r²SCAN with HSE06 band edges run on La4Si2O7Se3 [I41/amd], N on Se's site, site 4b at 0 0.25 0.38 (remark: further charges may be stable) finished: ZPL (e⁻ capture at q = 0) = 2.66 eV, lattice relaxation energy for electron capture by the 0 charge state = 0.69 eV, mean phonon energy of the q → q − 1 electron-capture transition with q = 0 = 48 meV, Huang–Rhys factor S (lower bound, electron capture, q = 0) = 14.3, classical nonradiative multiphonon (NMP) barrier for electron capture in charge state 0 = 1.41 eV, emission maximum assuming radiative electron capture by a center of charge 0 = 1.97 eV
r²SCAN+U run on Li2CdCrCl6 [P1] finished: first-neighbor distance r(Cr–Cl) = 2.41 Å, first-neighbor distance r(Li–Cl) = 2.44 Å, first-neighbor distance r(Cd–Cl) = 2.52 Å
r²SCAN run on Ba2Sc2O5 [Pbam] finished: formation energy = -3.4 eV atom⁻¹
r²SCAN+rVV10 run on PbMgI4 [C2/m] finished: in-plane me* = 0.32 m0, DOS effective mass md* of the conduction band = 1.3 m0, conduction band effective density of states Nc at 300 K = 3.9e+19 cm^-3, CB1–CB2 separation = 0.57 eV, mh* = 0.79 m0, mh* (∥ layers) = 0.66 m0
r²SCAN+U+rVV10 run on K3AgCo2Cl8 [P-3m1] finished: average volume of potassium atoms by Bader partitioning = 23.3 Å^3, average volume of silver atoms by Bader partitioning = 18.2 Å^3, average volume of cobalt atoms by Bader partitioning = 12.7 Å^3, average volume of chlorine atoms by Bader partitioning = 33.6 Å^3
r²SCAN run on CaPdSi [P21/c] finished: phonon cutoff energy = 47 meV
r²SCAN+rVV10 run on Tl2GeTe5 [P4/mbm] finished: cell volume per atom = 32 Å³ per atom
r²SCAN+rVV10 run on Ba3OSe2 [C2/c] finished: energy above the ground-state hull = 71 meV atom⁻¹, cohesive energy (E_coh) = 4.96 eV atom⁻¹, D_calc = 5.00 g/cm^3
r²SCAN run on CrSbS [P2_13] finished: effective density of states for holes at T = 300 K = 1.3e+20 cm^-3, splitting between the top valence band and the next same-spin band = 0.11 eV, absolute energy difference between the majority- and minority-spin VBMs = 0.13 eV
r²SCAN run on SrAg2O4 [I4_1/a], at T = 300 K finished: κph = 14 W/(m K), isotope-pure lattice thermal conductivity (LTC) = 14 W/(m K), lattice contribution to the thermal conductivity with 100 nm grains = 7.7 W/(m K), phononic thermal diffusivity = 5.8 mm²/s, isochoric heat capacity Cv = 2.41 MJ/(m³ K), heat-capacity-weighted anharmonic linewidth-to-frequency ratio in percent = 1.2
HSE06 run on hexagonal La2O3, interstitial H atom complexed with an interstitial H atom (H_i–H_i) finished: binding energy Eb (Fermi level at the host's own trapped hole's level, > 0 is attractive) = 0.19 eV, binding energy Eb (Fermi energy at mid-gap, > 0 is attractive) = 0.19 eV, binding energy Eb (Fermi energy at the conduction band edge, > 0 is attractive) = -0.11 eV, binding energy Eb (neutral defects, > 0 is attractive) = 3.73 eV
r²SCAN run on Cd3Zn4Al4Se12 [P1], neutral Cd vacancy (V_Cd), under cadmium-rich conditions finished: formation energy E_f = 0.9 eV
r²SCAN with HSE06 band edges run on Yb contact on BP(001) (remark: this method failed a lab check: a barrier's change between two contacts on one III–V crystal; this method failed a lab check: a barrier's change between two nitrides or other such compounds on Si or Ge) finished: n-type Schottky barrier = 0.77 eV, p-type Schottky barrier = 1.18 eV
r²SCAN+U run on Mg13Ni10O24 [P-1] (remark: the magnetic order is undecided) finished: largest atomic magnetic moment = 1.68 μ_B, spontaneous magnetization = 0.27 T, FM stabilisation energy against the most favourable competing order = -52 meV per magnetic atom
r²SCAN+rVV10 run on Ba2RhCuN [P4/mmm] finished: unscreened free-electron (Drude) plasma energy = 4.10 eV, minimum unscreened plasma energy over polarizations = 3.05 eV, lowest bulk plasmon energy = 7.47 eV, onset of interband transitions = 0.49 eV, solar absorptance of an opaque sample = 52 %, T_vis of a 10 nm film = 36 %
PBE0 run on monoclinic ZrO2, Ti incorporated on the Zr sublattice complexed with the O self-interstitial (Ti_Zr–O_i) finished: binding energy Eb (Ti_Zr^{0} + O_i^{2+} -> (Ti_Zr-O_i)^{2+}, > 0 is attractive) = 0.40 eV, binding energy Eb (Ti_Zr^{0} + O_i^{1+} -> (Ti_Zr-O_i)^{1+}, > 0 is attractive) = 0.38 eV, binding energy Eb (Ti_Zr^{0} + O_i^{0} -> (Ti_Zr-O_i)^{0}, > 0 is attractive) = 0.04 eV, binding energy Eb (Ti_Zr^{0} + O_i^{2-} -> (Ti_Zr-O_i)^{2-}, > 0 is attractive) = 0.28 eV
r²SCAN + SOC run on Bi2Se3 [P21/m] (remark: The undoped crystal's own electrons and holes change the coefficient by 10 μV/K or more up to 10¹⁹ per cm³ at 600 K and up to 10²⁰ at 900 K, and the second set's often at heavier doping and lower temperature too. Those values, of which some even have their sign reversed, hang on the gap, and on giving electrons and holes the same relaxation time. r2SCAN usually makes a gap too narrow. HSE06 gives these bands a gap of 0.62 eV) finished: ni at 300 K = 1.9e+15 cm^-3, ni at 600 K = 7e+17 cm^-3, ni at 900 K = 7.6e+18 cm^-3
r²SCAN run on NiAs-type PtSn [P63/mmc] finished: average DOS within approximately ±0.2 eV of the Fermi level = 0.349 states/eV per atom, mean Fermi velocity ⟨vF⟩ = 10.19 10⁵ m/s
r²SCAN+rVV10 run on Rb3La3ZrSe8 [R-3m] finished: formation energy = -2.0 eV atom⁻¹
Slack's formula on r²SCAN's elastic constants run on ZnAlON [R3m] finished: Slack-model lattice thermal conductivity κL at 300 K = 22.7 W/(m K)
r²SCAN+D4 run on Li2RbPSe2S2 [Fmm2] finished: formation energy = -1.1 eV atom⁻¹
r²SCAN run on W3GaC2 [P6_3/mmc], at p = 8 GPa finished: cell volume per atom = 12 Å³ per atom
PET-OMat-S (machine-learned potential) run on Ti2Mo2N3 [I4/mmm] finished: cell volume per atom = 11 Å³ per atom
r²SCAN with HSE06 band edges run on Cu6SnWSe8 [F-43m], Cu on the Sn site (Cu_Sn), at the allowed chemical potentials that minimize its formation energy finished: defect formation energy at the valence band maximum (q = -2) = 2.30 eV, defect formation energy at the valence band maximum (q = -3) = 4.02 eV
r²SCAN run on Ce8FeS17 [C2/m] finished: calculated min. direct gap = 0.12 eV
r²SCAN run on Hf2Ir3Pt3 [Pmmm] finished: plasma energy = 4.86 eV, root-mean-square Fermi velocity = 5.34 ×10⁵ m/s, product of resistivity and mean free path = 12.0 ×10⁻¹⁶ Ω m², ωp,min = 4.29 eV, plasma frequency along the direction where it is highest = 5.31 eV, resistivity × MFP along the best axis = 10.0 ×10⁻¹⁶ Ω m²
r²SCAN run on Mg5Pt6Ag [Immm] finished: plasma energy = 6.45 eV, root-mean-square Fermi velocity = 9.83 ×10⁵ m/s, product of resistivity and mean free path = 12.1 ×10⁻¹⁶ Ω m², ωp,min = 6.26 eV, plasma frequency along the direction where it is highest = 6.81 eV, resistivity × MFP along the best axis = 11.1 ×10⁻¹⁶ Ω m²
r²SCAN run on Mg4CdTe5 [R3m] finished: min. optical phonon freq. at Γ (imag. as negative) = 24.18 cm^-1, direction-averaged lattice contribution to the thermal conductivity at 300 K = 7.565 W/(m K), κph(300 K) perpendicular to the c axis = 8.842 W/(m K), average κL at 300 K (isotopically pure) = 7.850 W/(m K)
r²SCAN+U run on YNiNbO5 [P-1] finished: largest atomic magnetic moment = 1.65 μ_B, spontaneous magnetization = 0.00 T, FM stabilisation energy against the most favourable competing order = -59 meV per magnetic atom
HSE06 + SOC run on InGa3O6 [Cm], electrons finished: Seebeck coefficient at 900 K and a carrier concentration of 1e+18 cm⁻³ = -467 μV K⁻¹, Seebeck coefficient at 900 K and a carrier concentration of 1e+19 cm⁻³ = -272 μV K⁻¹, Seebeck coefficient at 900 K and a carrier concentration of 1e+20 cm⁻³ = -106 μV K⁻¹
r²SCAN run on Ca2MgS3 [P-3m1] finished: shear modulus = 43.5 GPa, E = 107 GPa, Poisson's ratio = 0.23, D_calc = 2.62 g/cm^3, bulk modulus B = 66.5 GPa, universal elastic anisotropy (AU) = 0.04
r²SCAN+rVV10 run on Sr2SnS4 [Pnma] finished: Vzz(Sn) = -3.57 ×10²¹ V/m², electric field gradient asymmetry η at the tin nucleus = 0.47